First-principles data

compound	space group	method	result
CrO$_{6}$TeTm	#163	r2SCAN+U	u$_{rms}$ of O along c at 298 K 0.076 Å; O RMS displacement ⊥ c at 298 K 0.071 Å
NdTaO4	P2/c	r2SCAN meta-GGA	rms displacement of Nd along the a axis at 298 K 0.062 Å; r.m.s. amplitude of vibration of neodymium parallel to the b axis at 298 K 0.063 Å; u$_{rms}$ of Nd along c at 298 K 0.061 Å; rms displacement of Ta along the a axis at 298 K 0.058 Å; r.m.s. amplitude of vibration of tantalum parallel to the b axis at 298 K 0.060 Å; u$_{rms}$ of Ta along c at 298 K 0.053 Å
barium lanthanum telluride (BaLaTe$_{4}$)	#12	r2SCAN+rVV10	rms displacement of Te along the a axis at 298 K 0.127 Å; r.m.s. amplitude of vibration of tellurium parallel to the b axis at 298 K 0.108 Å; u$_{rms}$ of Te along c at 298 K 0.123 Å
lanthanum rhodium germanide (LaRhGe$_{2}$)	#63	r2SCAN meta-GGA	rms displacement of La along the a axis at 298 K 0.083 Å; r.m.s. amplitude of vibration of lanthanum parallel to the b axis at 298 K 0.080 Å; u$_{rms}$ of La along c at 298 K 0.085 Å; rms displacement of Rh along the a axis at 298 K 0.087 Å; r.m.s. amplitude of vibration of rhodium parallel to the b axis at 298 K 0.078 Å; u$_{rms}$ of Rh along c at 298 K 0.084 Å
AsIrSe	#29	r2SCAN meta-GGA	rms displacement of Se along the a axis at 298 K 0.056 Å; r.m.s. amplitude of vibration of selenium parallel to the b axis at 298 K 0.056 Å; u$_{rms}$ of Se along c at 298 K 0.056 Å
sodium silver arsenide (Na$_{2}$AgAs)	#63	r2SCAN meta-GGA	rms displacement of Na along the a axis at 298 K 0.148 Å; r.m.s. amplitude of vibration of sodium parallel to the b axis at 298 K 0.158 Å; u$_{rms}$ of Na along c at 298 K 0.172 Å; rms displacement of Ag along the a axis at 298 K 0.154 Å; r.m.s. amplitude of vibration of silver parallel to the b axis at 298 K 0.122 Å; u$_{rms}$ of Ag along c at 298 K 0.103 Å
zinc nickel scandium oxide (ZnNiScO$_{4}$)	#15	r2SCAN+U	rms displacement of Sc along the a axis at 298 K 0.068 Å; r.m.s. amplitude of vibration of scandium parallel to the b axis at 298 K 0.074 Å; u$_{rms}$ of Sc along c at 298 K 0.076 Å; rms displacement of O along the a axis at 298 K 0.071 Å; r.m.s. amplitude of vibration of oxygen parallel to the b axis at 298 K 0.072 Å; u$_{rms}$ of O along c at 298 K 0.073 Å
magnesium gallium sulfide (MgGa$_{2}$S$_{4}$)	#166	r2SCAN+rVV10	u$_{rms}$ of Mg along c at 298 K 0.129 Å; Mg RMS displacement ⊥ c at 298 K 0.110 Å; u$_{rms}$ of Ga along c at 298 K 0.115 Å; Ga RMS displacement ⊥ c at 298 K 0.095 Å; u$_{rms}$ of S along c at 298 K 0.113 Å; S RMS displacement ⊥ c at 298 K 0.100 Å
mullite-type LaMn$_{2}$O$_{5}$	-	r2SCAN+U	rms displacement of O along the a axis at 298 K 0.082 Å; r.m.s. amplitude of vibration of oxygen parallel to the b axis at 298 K 0.072 Å; u$_{rms}$ of O along c at 298 K 0.068 Å
bismuth scandium iridium oxide (BiSc$_{2}$IrO$_{8}$)	#65	r2SCAN meta-GGA	rms displacement of Ir along the a axis at 298 K 0.056 Å; r.m.s. amplitude of vibration of iridium parallel to the b axis at 298 K 0.051 Å; u$_{rms}$ of Ir along c at 298 K 0.045 Å; rms displacement of O along the a axis at 298 K 0.083 Å; r.m.s. amplitude of vibration of oxygen parallel to the b axis at 298 K 0.086 Å; u$_{rms}$ of O along c at 298 K 0.069 Å
copper tantalum oxide (CuTa$_{2}$O$_{6}$)	#2	r2SCAN meta-GGA	rms displacement of O along the a axis at 298 K 0.094 Å; r.m.s. amplitude of vibration of oxygen parallel to the b axis at 298 K 0.079 Å; u$_{rms}$ of O along c at 298 K 0.082 Å
zinc scandium gallium oxide (ZnScGaO$_{4}$)	#74	r2SCAN meta-GGA	rms displacement of Ga along the a axis at 298 K 0.062 Å; r.m.s. amplitude of vibration of gallium parallel to the b axis at 298 K 0.072 Å; u$_{rms}$ of Ga along c at 298 K 0.065 Å; rms displacement of O along the a axis at 298 K 0.069 Å; r.m.s. amplitude of vibration of oxygen parallel to the b axis at 298 K 0.071 Å; u$_{rms}$ of O along c at 298 K 0.070 Å
Cu$_{2}$HfSeTe$_{2}$	#12	r2SCAN meta-GGA	rms displacement of Te along the a axis at 298 K 0.092 Å; r.m.s. amplitude of vibration of tellurium parallel to the b axis at 298 K 0.098 Å; u$_{rms}$ of Te along c at 298 K 0.089 Å; rms displacement of Se along the a axis at 298 K 0.097 Å; r.m.s. amplitude of vibration of selenium parallel to the b axis at 298 K 0.093 Å; u$_{rms}$ of Se along c at 298 K 0.098 Å
O$_{7}$S$_{2}$Zn$_{2}$	#2	r2SCAN meta-GGA	rms displacement of Zn along the a axis at 298 K 0.110 Å; r.m.s. amplitude of vibration of zinc parallel to the b axis at 298 K 0.096 Å; u$_{rms}$ of Zn along c at 298 K 0.094 Å; rms displacement of S along the a axis at 298 K 0.094 Å; r.m.s. amplitude of vibration of sulfur parallel to the b axis at 298 K 0.093 Å; u$_{rms}$ of S along c at 298 K 0.084 Å
Al$_{2}$SbTe$_{4}$	#126	r2SCAN+rVV10	u$_{rms}$ of Al along c at 298 K 0.100 Å; Al RMS displacement ⊥ c at 298 K 0.128 Å; u$_{rms}$ of Sb along c at 298 K 0.119 Å; Sb RMS displacement ⊥ c at 298 K 0.131 Å; u$_{rms}$ of Te along c at 298 K 0.113 Å; Te RMS displacement ⊥ c at 298 K 0.122 Å
strontium cobalt ruthenium oxide (Sr$_{2}$CoRuO$_{6}$)	#12	r2SCAN+U	rms displacement of Sr along the a axis at 298 K 0.083 Å; r.m.s. amplitude of vibration of strontium parallel to the b axis at 298 K 0.086 Å; u$_{rms}$ of Sr along c at 298 K 0.081 Å; rms displacement of Co along the a axis at 298 K 0.065 Å; r.m.s. amplitude of vibration of cobalt parallel to the b axis at 298 K 0.069 Å; u$_{rms}$ of Co along c at 298 K 0.060 Å
RbYS4	P4/nbm	r2SCAN meta-GGA	u$_{rms}$ of Rb along c at 298 K 0.120 Å; Rb RMS displacement ⊥ c at 298 K 0.153 Å; u$_{rms}$ of Y along c at 298 K 0.106 Å; Y RMS displacement ⊥ c at 298 K 0.084 Å; u$_{rms}$ of S along c at 298 K 0.114 Å; S RMS displacement ⊥ c at 298 K 0.096 Å
yttrium bismuth magnesium oxide (YBiMg$_{2}$O$_{6}$)	#146	r2SCAN meta-GGA	u$_{rms}$ of O along c at 298 K 0.082 Å; O RMS displacement ⊥ c at 298 K 0.076 Å
barium magnesium molybdenum oxide (Ba$_{3}$MgMo$_{2}$O$_{9}$)	#5	r2SCAN+U	rms displacement of Ba along the a axis at 298 K 0.075 Å; r.m.s. amplitude of vibration of barium parallel to the b axis at 298 K 0.076 Å; u$_{rms}$ of Ba along c at 298 K 0.075 Å; rms displacement of Mg along the a axis at 298 K 0.075 Å; r.m.s. amplitude of vibration of magnesium parallel to the b axis at 298 K 0.071 Å; u$_{rms}$ of Mg along c at 298 K 0.073 Å
GeMnO$_{6}$Sn	#102	r2SCAN+U	u$_{rms}$ of Mn along c at 298 K 0.046 Å; Mn RMS displacement ⊥ c at 298 K 0.051 Å; u$_{rms}$ of Sn along c at 298 K 0.046 Å; Sn RMS displacement ⊥ c at 298 K 0.054 Å; u$_{rms}$ of Ge along c at 298 K 0.047 Å; Ge RMS displacement ⊥ c at 298 K 0.055 Å
KTbGeS4	P2_1	r2SCAN+rVV10	rms displacement of Ge along the a axis at 298 K 0.092 Å; r.m.s. amplitude of vibration of germanium parallel to the b axis at 298 K 0.101 Å; u$_{rms}$ of Ge along c at 298 K 0.107 Å; rms displacement of S along the a axis at 298 K 0.108 Å; r.m.s. amplitude of vibration of sulfur parallel to the b axis at 298 K 0.121 Å; u$_{rms}$ of S along c at 298 K 0.114 Å
BBaF$_{3}$O	#14	r2SCAN meta-GGA	rms displacement of O along the a axis at 298 K 0.115 Å; r.m.s. amplitude of vibration of oxygen parallel to the b axis at 298 K 0.102 Å; u$_{rms}$ of O along c at 298 K 0.074 Å; rms displacement of F along the a axis at 298 K 0.126 Å; r.m.s. amplitude of vibration of fluorine parallel to the b axis at 298 K 0.123 Å; u$_{rms}$ of F along c at 298 K 0.107 Å
N$_{6}$Si$_{2}$Sr$_{5}$	#15	r2SCAN meta-GGA	rms displacement of N along the a axis at 298 K 0.096 Å; r.m.s. amplitude of vibration of nitrogen parallel to the b axis at 298 K 0.093 Å; u$_{rms}$ of N along c at 298 K 0.082 Å
As$_{2}$Ba$_{2}$MnO$_{2}$Zn$_{2}$	#139	r2SCAN meta-GGA	u$_{rms}$ of Ba along c at 298 K 0.097 Å; Ba RMS displacement ⊥ c at 298 K 0.088 Å; u$_{rms}$ of Mn along c at 298 K 0.147 Å; Mn RMS displacement ⊥ c at 298 K 0.074 Å; u$_{rms}$ of Zn along c at 298 K 0.110 Å; Zn RMS displacement ⊥ c at 298 K 0.103 Å
strontium tin oxide (Sr$_{2}$Sn$_{3}$O$_{8}$)	#12	r2SCAN meta-GGA	rms displacement of Sr along the a axis at 298 K 0.075 Å; r.m.s. amplitude of vibration of strontium parallel to the b axis at 298 K 0.079 Å; u$_{rms}$ of Sr along c at 298 K 0.084 Å; rms displacement of Sn along the a axis at 298 K 0.072 Å; r.m.s. amplitude of vibration of tin parallel to the b axis at 298 K 0.063 Å; u$_{rms}$ of Sn along c at 298 K 0.062 Å
manganese zirconium tin oxide (MnZrSnO$_{6}$)	#102	r2SCAN+U	u$_{rms}$ of Mn along c at 298 K 0.050 Å; Mn RMS displacement ⊥ c at 298 K 0.055 Å; u$_{rms}$ of Zr along c at 298 K 0.054 Å; Zr RMS displacement ⊥ c at 298 K 0.068 Å; u$_{rms}$ of Sn along c at 298 K 0.050 Å; Sn RMS displacement ⊥ c at 298 K 0.059 Å
copper mercury gallium sulfide (CuHg$_{2}$GaS$_{4}$)	#82	r2SCAN meta-GGA	u$_{rms}$ of Cu along c at 298 K 0.130 Å; Cu RMS displacement ⊥ c at 298 K 0.131 Å; u$_{rms}$ of Hg along c at 298 K 0.169 Å; Hg RMS displacement ⊥ c at 298 K 0.147 Å; u$_{rms}$ of Ga along c at 298 K 0.100 Å; Ga RMS displacement ⊥ c at 298 K 0.098 Å
Li3Ca2USe6 (lithium calcium uranium selenide)	C2/m	r2SCAN meta-GGA	rms displacement of U along the a axis at 298 K 0.086 Å; r.m.s. amplitude of vibration of uranium parallel to the b axis at 298 K 0.087 Å; u$_{rms}$ of U along c at 298 K 0.092 Å; rms displacement of Se along the a axis at 298 K 0.106 Å; r.m.s. amplitude of vibration of selenium parallel to the b axis at 298 K 0.107 Å; u$_{rms}$ of Se along c at 298 K 0.105 Å
potassium zinc arsenide (KZnAs)	#187	r2SCAN+rVV10	u$_{rms}$ of K along c at 298 K 0.128 Å; K RMS displacement ⊥ c at 298 K 0.139 Å; u$_{rms}$ of Zn along c at 298 K 0.115 Å; Zn RMS displacement ⊥ c at 298 K 0.101 Å; u$_{rms}$ of As along c at 298 K 0.152 Å; As RMS displacement ⊥ c at 298 K 0.092 Å
LaYCu2O2Se2	P4mm	r2SCAN meta-GGA	u$_{rms}$ of O along c at 298 K 0.096 Å; O RMS displacement ⊥ c at 298 K 0.077 Å; u$_{rms}$ of Se along c at 298 K 0.099 Å; Se RMS displacement ⊥ c at 298 K 0.102 Å
cobalt boride (CoB)	#62	r2SCAN meta-GGA	rms displacement of Co along the a axis at 298 K 0.057 Å; r.m.s. amplitude of vibration of cobalt parallel to the b axis at 298 K 0.054 Å; u$_{rms}$ of Co along c at 298 K 0.050 Å; rms displacement of B along the a axis at 298 K 0.067 Å; r.m.s. amplitude of vibration of boron parallel to the b axis at 298 K 0.060 Å; u$_{rms}$ of B along c at 298 K 0.063 Å
ErPt2Si2	P4/nmm	r2SCAN meta-GGA	u$_{rms}$ of Er along c at 298 K 0.086 Å; Er RMS displacement ⊥ c at 298 K 0.079 Å; u$_{rms}$ of Pt along c at 298 K 0.082 Å; Pt RMS displacement ⊥ c at 298 K 0.078 Å; u$_{rms}$ of Si along c at 298 K 0.076 Å; Si RMS displacement ⊥ c at 298 K 0.080 Å